DFT (r2SCAN) gives BaRh3Cu2 (space group P6/mmm) an atomic volume of 17.4 Å³ per atom.